| formula | symmetry | theory | remark | result |
|---|---|---|---|---|
| Bi2CoO9Sr3 | P-3m1 | hybrid DFT (HSE06) | doubtful | unit cell volume 208.8 Å³; number of atoms in the cell 15 |
| Y2Si3O3N4 | P21 | r2SCAN+rVV10 | - | unit cell volume (24 atoms) 282.0 Å³; volume per atom 11.75 Å³ |
| Ag6CdGe | P4/mmm | DFT-PBEsol | - | unit cell volume 136.2 Å³; number of atoms in the cell 8; volume per atom 17.02 Å³ |
| CoGa5Mg | P4/mmm | DFT (r2SCAN) | - | unit cell volume 111.9 Å³; number of atoms in the cell 7 |